* BeZnS2 [P3m1, no. 156]: LDA (VWN) harmonic mean of the directional hole effective masses 0.538 m0
* K2PdP2 [Cmcm, no. 63]: r2SCAN+rVV10 enthalpy of formation -0.62 eV per atom
* TaNb2N3 [P-6m2]: LDA (remark: doubtful) N(E) within ~0.2 eV of EF 0.098 states/eV per atom
* LaAu2Si2 [I4/mmm, no. 139], same cell size and shape as LaMn2Si2: WC N(E) within ~0.2 eV of EF 0.203 states/eV per atom
* Li4(PO4)F [P21, no. 4]: HSE06 calculated minimum direct band gap 8.27 eV
* La3Ge [Pm-3m, no. 221]: PBE enthalpy of formation -0.39 eV per atom
* lithium orthogermanate [P-421c, no. 114]: HSE06 calculated minimum direct band gap 5.90 eV
* Rb4PdBr2 [I-42d]: r2SCAN+rVV10 DOS effective mass of electrons mde 4.866 m0, electron effective mass in the lightest direction 0.65 m0, maximum directional electron effective mass 1.576 m0, vertical energy gap from the conduction band edge to the next band up 0.65 eV, valence-band DOS effective mass 1.619 m0, hole effective mass in the lightest direction 1.286 m0